compound & space group & case & method & result & observed \\
\hline
tetragonal VRuPt2 & No. 123 & lattice parameters set to VFePt2 values & PBEsol+DMFT & Sommerfeld coefficient 14.404 mJ/(mol K²) & - \\
tetragonal Ba2TmCu3O6 & No. 123 & - & r²SCAN & vibrational contribution to the entropy at 50 K 31 J/(mol K); vibrational contribution to the entropy at 100 K 101 J/(mol K); vibrational contribution to the entropy at 200 K 227 J/(mol K); vibrational contribution to the entropy at 298 K 322 J/(mol K); vibrational contribution to the entropy at 600 K 512 J/(mol K); vibrational contribution to the entropy at 1000 K 661 J/(mol K) & - \\
monoclinic V2Pd8Pt & No. 12 & - & r²SCAN & E_above_hull 54 meV/atom; cohesive energy per atom 4.56 eV/atom; D(EF) 0.77 per eV per atom; unrenormalized Sommerfeld coefficient γ0 20.0 mJ/(mol K²); density 11.81 g/cm3; energy of formation including the spin-orbit interaction -0.215 eV/atom & - \\
LaNiZnSn2 & P4/nmm & - & r²SCAN & E_above_hull 1 meV/atom; cohesive energy per atom 3.90 eV/atom; D(EF) 0.37 per eV per atom; unrenormalized Sommerfeld coefficient γ0 4.35 mJ/(mol K²); density 7.70 g/cm3; energy of formation including the spin-orbit interaction -0.585 eV/atom & - \\
hexagonal niobium(IV) sulfide (NbS2) & No. 186 & - & r2SCAN+rVV10 & E_above_hull 0.0 meV/atom; D(EF) 0.49 per eV per atom; unrenormalized Sommerfeld coefficient γ0 3.45 mJ/(mol K²); density 4.42 g/cm3 & NbS2 (phase not stated): Sommerfeld coefficient = 10.71 mJ/(mol K²); NbS2 (rhombohedral, R3m): density = 4.4 g/cm³ (298 K) \\
orthorhombic NbTaMo4 & No. 65 & - & PBEsol+DMFT & Sommerfeld coefficient 6.468 mJ/(mol K²) & - \\
hexagonal Nb2Cr3Si & No. 194 & - & r²SCAN & E_above_hull 94 meV/atom; cohesive energy per atom 4.90 eV/atom; D(EF) 0.38 per eV per atom; unrenormalized Sommerfeld coefficient γ0 5.34 mJ/(mol K²); density 7.48 g/cm3 & - \\
Ta2Cr & I4/mmm & - & PBEsol+DMFT & Sommerfeld coefficient 9.843 mJ/(mol K²) & - \\
orthorhombic Sc3PtIn2 & No. 65 & - & r²SCAN & E_above_hull 59 meV/atom; cohesive energy per atom 4.55 eV/atom; D(EF) 0.62 per eV per atom; unrenormalized Sommerfeld coefficient γ0 8.82 mJ/(mol K²); density 7.43 g/cm3; energy of formation including the spin-orbit interaction -0.786 eV/atom & - \\
LaNi2PN & Cmcm & - & PBEsol+DMFT & Sommerfeld coefficient 9.735 mJ/(mol K²) & - \\
Mg(OH)F & Pnma & - & r²SCAN & vibrational contribution to the entropy at 50 K 1.6 J/(mol K); vibrational contribution to the entropy at 100 K 9.2 J/(mol K); vibrational contribution to the entropy at 200 K 33.6 J/(mol K); vibrational contribution to the entropy at 298 K 57.2 J/(mol K); vibrational contribution to the entropy at 600 K 110.4 J/(mol K); vibrational contribution to the entropy at 1000 K 154.8 J/(mol K) & - \\
tetragonal Sc4Mg3Ga & No. 123 & - & r²SCAN & E_above_hull 27 meV/atom; cohesive energy per atom 3.21 eV/atom; D(EF) 0.71 per eV per atom; unrenormalized Sommerfeld coefficient γ0 13.44 mJ/(mol K²); density 3.04 g/cm3 & - \\
LaPt4Si & Cmcm & - & r²SCAN & E_above_hull 121 meV/atom; cohesive energy per atom 6.17 eV/atom; D(EF) 0.33 per eV per atom; unrenormalized Sommerfeld coefficient γ0 4.68 mJ/(mol K²); density 14.85 g/cm3; energy of formation including the spin-orbit interaction -0.907 eV/atom & - \\
trigonal MnSn2I6 & No. 162 & - & r2SCAN+U+rVV10 & CV at 50 K 149.4 J/(mol K); CV at 100 K 199.8 J/(mol K); CV at 200 K 217.8 J/(mol K); CV at 298 K 221.4 J/(mol K); CV at 600 K 224.1 J/(mol K); CV at 1000 K 224.1 J/(mol K) & - \\
rhombohedral In3Se4 & No. 166 & - & r2SCAN+rVV10 & CV at 50 K 79.1 J/(mol K); CV at 100 K 134.4 J/(mol K); CV at 200 K 162.4 J/(mol K); CV at 298 K 168.7 J/(mol K); CV at 600 K 172.9 J/(mol K); CV at 1000 K 174.3 J/(mol K) & - \\
rhombohedral HfZrNbSe6 & No. 146 & - & PBEsol+DMFT & Sommerfeld coefficient 13.347 mJ/(mol K²) & - \\